Calculated properties

formula  symmetry  functional  result
LiAgS  F-43m  SCAN0  unit-cell volume 209.7 Å³; number of atoms in the cell 12
Cu15Al4  P4/mmm  PET-MAD-S 1.6 (machine-learned potential)  unit-cell volume 234.6 Å³; number of atoms in the cell 19
LiNi2In  Fm-3m  r²SCAN  unit-cell volume 211.5 Å³; number of atoms in the cell 16
ordered Si0.25Ge0.75  P3m1  LDA  unit-cell volume 171.4 Å³; number of atoms in the cell 8
Li2TaSbO6  R-3  SevenNet-l3i5 (machine-learned potential)  unit-cell volume (hexagonal axes) 326.3 Å³; number of formula units Z 3; volume per atom 10.88 Å³
Fe2AlB2 MAB phase  -  GGA-PBEsol  unit-cell volume (Z = 2) 88.97 Å³
Pt  Fm-3m  AM05  unit-cell volume (4 atoms) 59.69 Å³
SrIn6Sn2  P-3m1  r²SCAN  unit-cell volume (9 atoms) 249.1 Å³; volume per atom 27.68 Å³
SrCuInS3  Cmcm  r2SCAN+rVV10  unit-cell volume (24 atoms) 491.5 Å³
TaVSi  P-62m  r²SCAN  unit-cell volume 132.0 Å³; number of formula units Z 3; volume per atom 14.67 Å³
Ca4Hf3ZrS12  Pm  GGA-PBEsol  unit-cell volume 416.1 Å³; number of formula units Z 1
Pd4AgAl5  P4/mmm  AM05  unit-cell volume (10 atoms) 144.0 Å³
alpha-Ti  P63/mmc  SevenNet-l3i5 (machine-learned potential)  unit-cell volume 34.73 Å³; number of atoms in the cell 2; volume per atom 17.37 Å³
MoAs  P-6m2  r2SCAN+rVV10  unit-cell volume 32.02 Å³; number of formula units Z 1; volume per atom 16.01 Å³
TiGe2SiO8  Cmmm  GGA-PBEsol  unit-cell volume 221.3 Å³; number of formula units Z 2
rock-salt LaS  Fm-3m  r2SCAN+rVV10  unit-cell volume 201.8 Å³; number of formula units Z 4